Crystal & Space group & Case & Theory & Remark & Result \\
\hline
DyWB4 & Pbam & - & r²SCAN shifted to the HSE06 gap & - & refractive index at 589 nm (along a) 3.55; refractive index at 589 nm (along b) 4.09; refractive index at 589 nm (along c) 3.73 \\
Al2AsBi & I-42d & - & DFT-r2SCAN & - & lowest optical phonon at the zone centre (negative if imaginary) 61.85 cm⁻¹ \\
Cd2HgS2Te & Imm2 & +3% biaxial strain in the (010) plane, other dimensions held & DFT-PBEsol & - & lowest optical phonon at the zone centre (negative if imaginary) 32.80 cm⁻¹ \\
La2GaBi & Cmcm & - & r²SCAN+rVV10 & - & plasma frequency 1.78 eV; rms Fermi velocity 3.03 ×10⁵ m/s; resistivity times mean free path 50.7 ×10⁻¹⁶ Ω m²; lowest plasma frequency 0.78 eV; highest plasma frequency 2.18 eV; resistivity times mean free path along best axis 33.7 ×10⁻¹⁶ Ω m² \\
Zn3GaAlSe6 & R3 & - & DFT-HSE06 & - & calculated band gap 2.58 eV \\
La2MgPd & P4/mmm & - & DFT-r2SCAN & - & density 6.03 g/cm³; cohesive energy 3.85 eV/atom; states at Fermi level 0.813 per eV per atom \\
KHgSb & P63/mmc & - & r²SCAN+rVV10 & - & permittivity at 633 nm (ε1) 13; permittivity at 633 nm (ε2) 5.8 \\
Al2TaPO8 & Cmmm & 6 GPa & DFT-r2SCAN & doubtful & mean electron mass 0.98 electron masses \\